Computed values

SevenNet-0 (machine-learned potential) gives NaNbO2 (space group P3m1) a unit cell volume of 101.8 Å³ and a number of atoms in the cell of 8.

r2SCAN gives Na2AlF6 (space group P21/c) a unit cell volume (Z = 2) of 238.3 Å³.

r2SCAN gives Hg5STe4 (space group R3m) a unit cell volume (hexagonal axes) of 1009 Å³ and a number of atoms in the cell of 30.

r2SCAN+rVV10 gives Mg11ZnSe12 (space group P3m1) a unit cell volume of 1449 Å³ and a number of atoms in the cell of 72.

MACE-MPA-0 (machine-learned potential) predicts that Y2ScCu3O6 (space group C2/m) has a unit cell volume (24 atoms) of 358.6 Å³.

r2SCAN predicts that MgTi4Ru5 (space group P4/mmm) has a unit cell volume of 145.5 Å³ and a number of formula units Z of 1.

r2SCAN predicts that post-aragonite BaCO3 has a unit cell volume (Z = 2) of 133.0 Å³.

r2SCAN gives CaZnOS (space group P63mc) a unit cell volume of 138.7 Å³ and a number of atoms in the cell of 8.

PBEsol predicts that AuSn2Bi2 (space group C222) has a unit cell volume of 542.7 Å³ and a number of atoms in the cell of 20.

HSE06+D3 gives SrInIO6 (space group P312) a unit cell volume (9 atoms) of 129.3 Å³.

r2SCAN gives TiPtSi2 (space group Pmmm) a unit cell volume of 56.55 Å³ and a number of atoms in the cell of 4.

MACE-MPA-0 (machine-learned potential) predicts that Zr3VIn2C2 (space group P3m1) has a unit cell volume of 137.4 Å³ and a number of atoms in the cell of 8.

PBE+rVV10L gives B1 HfC a unit cell volume of 99.79 Å³, a number of formula units Z of 4 and a volume per atom of 12.47 Å³.

GFN1-xTB (tight binding) predicts that SnGe3 (space group R3m) has a unit cell volume (hexagonal axes) of 314.3 Å³ and a number of formula units Z of 3.

r2SCAN predicts that RhPd3Pt4 (space group Immm) has a unit cell volume (16 atoms) of 242.1 Å³ and a volume per atom of 15.13 Å³.

r2SCAN+rVV10 predicts that CaFeB (space group P4/nmm) has a unit cell volume (6 atoms) of 105.4 Å³.

r2SCAN+rVV10 predicts that Ta7W (space group Im-3m) has a unit cell volume (16 atoms) of 280.3 Å³.

r2SCAN predicts that Mg2AlTaN4 (space group Pmn21) has a unit cell volume of 197.3 Å³ and a number of atoms in the cell of 16.

PET-OMat-S (machine-learned potential) predicts that Cd3SeTe2 (space group Cm) has a unit cell volume of 819.1 Å³ and a number of atoms in the cell of 24.

PBE predicts that Si4GeSn3 (space group R3m) has a unit cell volume (hexagonal axes, 24 atoms) of 636.4 Å³.

r2SCAN predicts that Ca2ZnSi2O7 (space group P-421m) has a unit cell volume (Z = 2) of 304.3 Å³.

r2SCAN gives Sn5S2SeTe2 (space group C2/m) a unit cell volume of 560.5 Å³ and a number of atoms in the cell of 20.

r2SCAN gives Rb2BaBi2O7 (space group I4/mmm) a unit cell volume (24 atoms) of 408.7 Å³.

PET-OMAD-S (machine-learned potential) predicts that MgSn2HgS4 (space group P2/m) has a unit cell volume of 169.6 Å³ and a number of atoms in the cell of 8.